Computed values

r2SCAN+U predicts that Mg(VO)2(PO4)2 (space group C2) has an out-of-plane (⊥ ab) electron effective mass m* of 3.0 m0, an electron m* (∥ b) of 20 m0 and an electron effective mass m_e* along the a direction of 34 m0.

r²SCAN predicts that Zr4SiTe2 (space group I4/mcm) has a principal EFG component V_zz at the Te site of -11.8 ×10²¹ V/m² and an EFG asymmetry (Te) of 0.13.

r²SCAN predicts that BaCu8As4 (space group I4/m) has an elastic constant C11 of 144 GPa, an elastic constant C12 of 70.5 GPa, an elastic constant C13 of 53.0 GPa, an elastic constant C33 of 138 GPa, an elastic constant C44 of 35.7 GPa and an elastic constant C66 of 22.7 GPa.

r2SCAN+rVV10 gives cubic LuMg(111)/hexagonal AlTi4N3(0001) an ideal work of separation of 2.89 J m⁻², a shortest distance across the interface of 2.88 angstrom and a work function difference (LuMg minus AlTi4N3) of -1.11 eV.

r²SCAN gives RuBe2 (space group P63/mmc) a ρλ product along the least favorable axis of 10.6 ×10⁻¹⁶ Ω m² and a degree of transport spin polarisation of -5 %.

r²SCAN gives Sr2Ag3Ga5 (space group P-4m2) a L* of 82, a CIELAB a* (+ red, − green) of 1, a CIELAB b* of 3 and a C* value in CIELAB color space of 3.

r²SCAN gives La3Y2Rh2 (space group C2/m) a principal EFG component V_zz at the Y site of 7.51 ×10²¹ V/m², an EFG asymmetry (Y) of 0.65, a principal EFG component V_zz at the Rh site of 5.09 ×10²¹ V/m² and an EFG asymmetry (Rh) of 0.54.

r2SCAN+rVV10 with HSE06 band edges predicts that Te vacancy in AgInTeSe (space group I212121) has a (+2/0) transition level above the valence band of 0.17 eV and a (+2/0) transition level below the conduction band of 0.78 eV.

r²SCAN predicts that a neutral N vacancy in CaInN (space group P4/nmm) (24-atom cell) has a maximum change in position of a host atom of 0.251 angstrom.

r²SCAN predicts that Cs3BSe3O12 (space group P21/c) has an electron DOS mass m_de of 0.99 m0, a N_C (300 K) of 2.5e+19 per cm³, an energy of the next conduction band above the lowest one of 0.09 eV, a m_dh* of 17 m0, a N_v at room temperature of 1.7e+21 per cm³ and a splitting of the top two valence bands of 0.00 eV.

r2SCAN+U predicts that BaNi2(AsO4)2 (space group R-3) (at 300 K) has a cubic-to-harmonic force ratio in percent at classical thermal displacements of 16, a percentage share of four-phonon interactions in the scattering of heat-conducting phonons of 9 and a percentage contribution of tunneling to thermal conductivity of 8.

DFT-LDA predicts that Sc4BiAsSe2 (space group P2/m) has an electronic DOS in a window of about ±0.4 eV centered on the Fermi energy of 0.474 states/eV per atom.

GGA-PBEsol predicts that CaMn2Ge2 (space group I4/mmm) has a plasma energy of the carriers of each spin of 1.5 eV, a Fermi-level DOS for each spin direction of 0.30 per eV per atom, an EPC constant λ (each spin) of 0.30 and a transport e-ph coupling strength for each spin direction of 0.31.

GGA-PBEsol gives a Rb2PdSSe(100) slab (space group Cmc21) (3.7 Å film) an E_surf of 0.45 J m⁻².

r²SCAN gives La2NiCu3Ga4 (space group P-4m2) a principal EFG component V_zz at the La site of 3.73 ×10²¹ V/m², an EFG asymmetry (La) of 0.07, a magnitude of C_Q(La) of 18.6 MHz, a max. NQR freq. (La) of 3.98 MHz, a principal EFG component V_zz at the Ni site of 0.78 ×10²¹ V/m² and an EFG asymmetry (Ni) of 0.00.

r2SCAN+rVV10 predicts that Ba4SnAs4 (space group P42/nmc) has a splitting of the top two valence bands of 0.00 eV.